Calculated properties

Ca2MgNi3N3 (space group No. 189); a learned potential, quasi-harmonic to first order, at constant pressure, on a structure that the potential relaxed and DFT didn't; heat capacity at constant pressure at 300 K by a learned potential 180.0 J/(mol K)
AgLaC2O6 (space group R3); PET-MAD, quasi-harmonic to first order, at constant pressure (on a structure that the potential relaxed and DFT didn't); heat capacity at constant pressure at 300 K by a learned potential 172 J/(mol K)
Yb2InGe2 (space group No. 127); a learned potential, quasi-harmonic to first order, at constant pressure, on a structure that the potential relaxed and DFT didn't; heat capacity at constant pressure at 300 K by a learned potential 125.5 J/(mol K)
BeB2C2 (space group No. 9); a learned potential, quasi-harmonic to first order, at constant pressure, on a structure that the potential relaxed and DFT didn't; heat capacity at constant pressure at 300 K by a learned potential 56.0 J/(mol K)
BaRh2Si2 (space group I4/mmm); PET-OMAD, quasi-harmonic to first order, at constant pressure (on a structure that the potential relaxed and DFT didn't); heat capacity at constant pressure at 300 K by a learned potential 115.0 J/(mol K)
Lu2ScPd3As3 (space group No. 38); a learned potential, quasi-harmonic to first order, at constant pressure, on a structure that the potential relaxed and DFT didn't; heat capacity at constant pressure at 300 K by a learned potential 219.6 J/(mol K)
Pd3Cd4Ga (space group No. 140); a learned potential, quasi-harmonic to first order, at constant pressure, on a structure that the potential relaxed and DFT didn't; heat capacity at constant pressure at 300 K by a learned potential 199.2 J/(mol K)
PrN2 (space group No. 139); a learned potential, quasi-harmonic to first order, at constant pressure, on a structure that the potential relaxed and DFT didn't; heat capacity at constant pressure at 300 K by a learned potential 63.0 J/(mol K)